Task: estimate the r²SCAN result for full-Heusler GaNbNi2.
Answer: magnetic moment 0.00 μB/formula unit

Q: What does PBEsol+SOC give for Co6VTiSc4 (space group C2/m) (remark: doubtful: the result may owe much to the strain of another method's geometry; another spin order may be lower)?
A: The magnetic moment is 3.22 μB per formula unit.

Task: estimate the r2SCAN+rVV10 result for HgThMoSe6 (space group P1).
Answer: net moment 0.00 μB/formula unit

Q: What does HSE06 give for RbFe2Se2 (space group I4/mmm) (remark: another spin order may be lower)?
A: The magnetic moment is 7.0 μB per formula unit.